DFT results

AlScBiLaO₆ (space group R3, rhombohedral); HSE06 hybrid DFT; formation enthalpy: -2.88 eV/atom
LiHoP4O12 (space group C2/c), at 600 K; r2SCAN meta-GGA; frequency below which phonons contribute 50% of κL in 100 nm grains: 62 cm⁻¹; frequency below which phonons contribute 90% of κL in 100 nm grains: 695 cm⁻¹
Sn₂Cd₂Sb₃As (space group C2, monoclinic); r2SCAN + SOC (remark: The undoped crystal's own electrons and holes change the coefficient by 10 μV/K or more up to 10¹⁹ per cm³ at 300 K, up to 10¹⁹ at 600 K and up to 10²⁰ at 900 K, and the second set's often at heavier doping and lower temperature too. Those values, of which some even have their sign reversed, hang on the gap, and on giving electrons and holes the same relaxation time. r2SCAN usually makes a gap too narrow. HSE06 gives these bands a gap of 0.04 eV); σ/τ at zero doping and T = 300 K: 0.40 ×10¹⁸ per Ω m s; σ/τ at zero doping and T = 600 K: 1.2 ×10¹⁸ per Ω m s; σ/τ at zero doping and T = 900 K: 2.6 ×10¹⁸ per Ω m s
Pt₆Ba₂SiB (space group R3̄m, rhombohedral); r2SCAN meta-GGA; electric field gradient Vzz at Ba: -4.74 ×10²¹ V/m²; EFG asymmetry parameter η at the Ba site: 0.00; magnitude of CQ(Ba): 27.0 MHz; highest pure quadrupole resonance frequency of barium: 13.5 MHz; electric field gradient Vzz at Si: -4.32 ×10²¹ V/m²; EFG asymmetry parameter η at the Si site: 0.00
AlB2-type HfB2 (space group P6/mmm); DFT-LDA; computed band gap Eg: 0.00 eV; vs experimental value: band gap 0 eV (a metal, no gap)
PtRhMo₂ (space group Pmm2, orthorhombic); PBEsol + SOC; plasma frequency: 5.7 eV; root-mean-square Fermi velocity: 0.58 ×10⁶ m/s; total density of states at EF (spin up + spin down): 0.54 per eV per atom; EPC constant λ: 0.32; transport electron-phonon coupling constant: 0.34; energy below which phonons contribute 50% of the transport coupling constant λtr: 23 meV
TaHf₈ (space group I4/mmm, tetragonal); r2SCAN meta-GGA; volume: 21.8 A^3/atom
Lu₃B₅O₁₂ (space group Pmna, orthorhombic), point defect Pr_Lu, 4e site, x = 0.13, y = 0, z = 0, in the growth limit that most favours the defect; r2SCAN with HSE06 band edges (remark: further charges may be stable); defect formation energy at mid-gap: 0.81 eV
Sr₃P₃N₇ (space group P2/c, monoclinic), neutral point defect V_P, 2f site (0.5, 0.13, 0.25), under P-rich conditions; r2SCAN meta-GGA; formation energy before relaxation: 12.09 eV; change in total magnetic moment: 1 μB
Ir₂Sr₂O₇ (space group Fd3̄m, cubic); r2SCAN meta-GGA; magnetization M: 0.09 μB/atom
C7H9BrCuN (space group C2/c); HSE06 hybrid DFT; computed band gap Eg: 2.72 eV
Al₄Pd₂ScY (space group Amm2, orthorhombic); r2SCAN meta-GGA; absorption cross section per particle volume (C_abs/V) for a small sphere immersed in water, 400 to 700 nm: 19 μm²/μm³; absorption cross section per particle volume (C_abs/V) for a small sphere immersed in water, 700 to 1350 nm: 5.3 μm²/μm³
CrMn₂Li₂O₆ (space group P2₁, monoclinic); r2SCAN+U; mean net atomic charge of Li from Bader analysis: 0.91 e; mean net atomic charge of Mn from Bader analysis: 1.87 e; mean net atomic charge of Cr from Bader analysis: 1.85 e; mean net atomic charge of O from Bader analysis: -1.24 e
Ni₂NbTeSe₂ (space group P2₁/m, monoclinic); r2SCAN+rVV10; electric field gradient Vzz at Nb: -5.33 ×10²¹ V/m²; EFG asymmetry parameter η at the Nb site: 0.28; magnitude of CQ(Nb): 41.3 MHz; highest pure quadrupole resonance frequency of niobium: 6.83 MHz; electric field gradient Vzz at Te: -22.6 ×10²¹ V/m²; EFG asymmetry parameter η at the Te site: 0.12
cubic NbC(100)/cubic AlSb(100) interface; r2SCAN+rVV10 with HSE06 band edges (remark: this method failed a lab check: a barrier's change between two metals on one substrate); φBn: 1.25 eV; φBp: 0.305 eV
MgZr2Cu6 (space group P6/mmm); r2SCAN meta-GGA; ωp: 4.74 eV; root-mean-square Fermi velocity: 4.86 ×10⁵ m/s; product of resistivity and mean free path: 11.4 ×10⁻¹⁶ Ω m²; smallest principal plasma frequency: 4.15 eV; max. plasma freq.: 5.76 eV; product of resistivity and electron mean free path along the most favourable axis: 7.69 ×10⁻¹⁶ Ω m²
orthorhombic GeSe(100)/orthorhombic CuSbS₂(001) heterostructure; r2SCAN+rVV10 with HSE06 band edges; valence band offset of GeSe with respect to CuSbS₂: 0.735 eV; conduction band offset of GeSe with respect to CuSbS₂: 0.427 eV
monoclinic Al₂Y₄O₉; r2SCAN0; magnetization M: 0.00 μB/atom
WTeO₆ (space group R3̄, rhombohedral); r2SCAN meta-GGA; computed direct gap Eg,dir with spin-orbit coupling included: 2.88 eV
C12H14Cl2N2O8 (space group P-1); r2SCAN+rVV10; single-crystal elastic constant C24: 0.3 GPa; single-crystal elastic constant C25: 0.1 GPa; single-crystal elastic constant C26: 1.5 GPa; single-crystal elastic constant C34: 0.0 GPa; single-crystal elastic constant C35: 2.0 GPa; single-crystal elastic constant C36: 3.7 GPa
BeBa₂H₆ (space group P3̄m1, trigonal); r2SCAN shifted to the HSE06 gap; E_onset (direct absorption, α = 1/μm): 3.55 eV; computed absorption onset relative to the band gap: 0.53 eV; E_onset (direct absorption, α = 10/μm): 3.93 eV; direct absorption coefficient at 589 nm: 0.00 per μm; photovoltaic efficiency limit of a 0.5 μm film from direct optical transitions: 0.9 %
Co2MoAl (space group P4/mmm); r2SCAN meta-GGA (remark: The state that began with all its spins parallel has lost its moments, and lies 69 meV per spin above this order in r2SCAN, which is far less than parallel spins do in the model. So its spins don't follow the model, and none of these values can be relied on); TN: 422 K; TMF: 635 K; paramagnetic Curie temperature θp: -791 K; spin-wave bandwidth: 401 meV; maximum magnon propagation speed: 98 km s⁻¹; lowest spin-wave speed c_min: 66 km s⁻¹
Ti₃Ba₆Te₂O₁₈(0001) (space group R3̄m, rhombohedral); r2SCAN meta-GGA; E_vac − E_VBM: 4.88 eV
SrN₆ (space group P2₁/m, monoclinic); DFT (PBEsol); polycrystalline shear modulus in the Voigt-Reuss-Hill approximation: 16.13 GPa; Young's modulus (Voigt–Reuss–Hill average): 43.18 GPa; Poisson's ratio (Voigt–Reuss–Hill average): 0.339; aggregate compressional wave velocity VP: 4.770 km s⁻¹; vt (polycrystal): 2.356 km s⁻¹
Ni₇Co (space group P6̄m2, hexagonal); r2SCAN meta-GGA; normalized volume derivative of the magnetic moment, (V/M)(dM/dV): 0.51; hydrostatic bulk modulus: 221 GPa
artroeite (PbAlO₂H₂F₃); r2SCAN+rVV10; convex hull distance ΔE_hull: 0.0 meV/atom; cohesive energy (E_coh): 4.67 eV/atom; ρ: 5.58 g/cm^3; formation energy with SOC: -2.426 eV/atom; vs experimental value: density 5.36 g/cm³ (artroeite, single crystal, specific gravity)
Ga₂La₂Se (space group R3̄m, rhombohedral); r2SCAN+rVV10; formation enthalpy: -1.45 eV/atom
YTlFr₂I₆ (space group Fm3̄m, cubic); r2SCAN+rVV10; density-of-states mass of conduction electrons: 2.2 mₑ; conduction-band effective DOS at 300 K: 8.4e+19 cm^-3; energy separation between the two lowest conduction bands: 0.09 eV; hole mass: 0.71 mₑ; density-of-states mass md* for holes: 1.6 mₑ; effective valence band density of states (300 K): 5.2e+19 cm^-3
AgYSrSe₃ (space group Cmcm, orthorhombic); PET-MAD-S 1.6+D3(BJ) (machine-learned potential); formation enthalpy: -1.78 eV/atom
monolayer MoSSe (S side down) on WSi2(110); r2SCAN+rVV10; work of adhesion W_adh for rigid separation: 1.02 J m-2; interlayer spacing at the contact: 2.62 Å; work function Φ of the contact: 4.30 eV; vacuum level shift on adding the 2D layer: -0.195 eV
NbZrC₂ (space group R3̄m, rhombohedral); r2SCAN meta-GGA; shear elastic modulus: 198 GPa; modulus of elasticity: 477 GPa; vs experimental value: Zr0.5Nb0.5C (alloy, Fm-3m): Young's modulus 451 GPa (before irradiation)
stannite HgCu₂GeTe₄ (space group I4̄2m, tetragonal); r2SCAN meta-GGA (remark: doubtful: differences from other cells or methods may come from unequal k-meshes, smearings or other settings); lowest ω_opt(Γ) (< 0 if imaginary): 36.30 cm⁻¹